formula  space group  method  peak p-type ZT at 900 K with the lattice thermal conductivity scaled from 300 K
MgMoN2  P63/mmc  derived from AMSET without the carriers' screening of phonons (r2SCAN's bands fitted to HSE06's, with spin-orbit coupling), and from the phonons' Boltzmann equation (r2SCAN)  0.074